Simulation summary

r²SCAN gives La3NiRu (space group Pmmn) an energy above the hull (EAH) of 83 meV per atom, an E_coh of 4.76 eV/atom, a DOS(EF) of 0.83 per eV per atom, a bare Sommerfeld coefficient of 9.80 mJ/(mol K²) and a ρ_calc of 7.34 g/cm^3.

r²SCAN gives Zr6C5 (space group P3112) an energy above the hull (EAH) of 0.0 meV per atom, an E_coh of 7.54 eV/atom, a DOS(EF) of 0.25 per eV per atom, a bare Sommerfeld coefficient of 6.4 mJ/(mol K²) and a ρ_calc of 6.39 g/cm^3.

PET-OMAD, anharmonic (SCPH), at 300 K, on a structure that the potential relaxed and DFT didn't predicts that ordered Sr0.75Ca0.25S (space group Cmmm) (temperature: 300) has a SCPH atomic volume at 300 K using a machine learning interatomic potential of 25.89 Å³ per atom and a S_vib (300 K, SCPH, MLIP) of 66.0 J/(mol K).

r²SCAN predicts that Ti3Zn2Al (space group P4/mmm) has an energy above the hull (EAH) of 1 meV per atom, an E_coh of 3.76 eV/atom, a DOS(EF) of 0.40 per eV per atom, a bare Sommerfeld coefficient of 5.64 mJ/(mol K²) and a ρ_calc of 5.34 g/cm^3.

r²SCAN predicts that TiNb3C2P2 (space group P3m1) has an energy above the hull (EAH) of 12 meV per atom, an E_coh of 6.72 eV/atom, a DOS(EF) of 0.28 per eV per atom, a bare Sommerfeld coefficient of 5.28 mJ/(mol K²) and a ρ_calc of 6.40 g/cm^3.

PBEsol+DMFT gives Pt3Ni4Cu (space group I4/mmm) (at 15 GPa) a coefficient of the T-linear term in the electronic heat capacity of 46.192 mJ/(mol K²).

r²SCAN gives SrGaP (space group Pnma) an energy above the hull (EAH) of 13 meV per atom, an E_coh of 3.62 eV/atom, a DOS(EF) of 0.03 per eV per atom, a bare Sommerfeld coefficient of 0.24 mJ/(mol K²) and a ρ_calc of 4.29 g/cm^3.

r²SCAN gives Mg5HfAu6 (space group Immm) an energy above the hull (EAH) of 20 meV per atom, an E_coh of 3.54 eV/atom, a DOS(EF) of 0.34 per eV per atom, a bare Sommerfeld coefficient of 9.6 mJ/(mol K²), a ρ_calc of 11.4 g/cm^3 and a formation energy with SOC of -0.602 eV/atom.